{"formula": "CaGa2As2(10-11) surface", "sg": "#194", "case": "a half-occupied layer of CaGa2 termination above Ga", "xc": "r²SCAN", "surface formation energy [J m⁻²]": 0.85}
{"formula": "AgCdAlTe3(001) surface", "sg": "#21", "xc": "r²SCAN", "surface formation energy [J m⁻²]": 0.29}
{"formula": "α-NiS(10-10) surface", "case": "8.8 Å film", "xc": "r²SCAN", "surface formation energy [J m⁻²]": 0.56}
{"formula": "LuScTi4Ni8Pd10(101) surface", "sg": "#123", "case": "no spin", "xc": "r²SCAN", "surface formation energy [J m⁻²]": 2.09}